Computed values

We ran r2SCAN on K2CaV2O7 in P-1 and found that its volume of the conventional unit cell is 385.0 Å³ and its number of formula units Z is 2. When Cd3Hg2ZnTe6 in Cm is calculated with r2SCAN, the unit cell volume (Z = 2) is 819.9 Å³. When Bi2SeS2 in Pm is calculated with PET-OMat-S+D3(BJ) (machine-learned potential), the unit cell volume is 265.2 Å³ and the number of formula units Z is 2. When rhombohedral InMoO3 in R3c, No. 161 is calculated with r²SCAN+U, the cell volume V (hexagonal axes, Z = 6) is 374.1 Å³. We ran r2SCAN on tetragonal BaCaS2 in I41/amd, No. 141 and found that its conventional cell volume is 454.2 Å³, its number of formula units Z is 4 and its volume per atom is 28.39 Å³. We ran HSE06 on trigonal Pt2NiSi6 in P-3m1, No. 164 and found that its volume of the unit cell (9 atoms) is 134.6 Å³. We ran PBEsol+D3(BJ) on orthorhombic Li2CdCl2Br2 in Cmmm, No. 65 and found that its unit-cell volume (Z = 2) is 291.4 Å³. We ran r²SCAN+rVV10 on orthorhombic CsRb2AuPb3Sn in Pmn21, No. 31 and found that its unit cell volume (16 atoms) is 643.7 Å³ and its volume per atom is 40.23 Å³.